RbK3Os2O6 (P-3) was studied in DFT-r2SCAN, where its sizes of spin moments (with spin-orbit coupling, Os) equals 0.69 μB and its sizes of spin moments (with spin-orbit coupling, O) equals 0.18 μB.